Computed values

When Na4Fe2SiAs4 (I-42m) is calculated with r2SCAN, the formation energy is -0.31 eV per atom.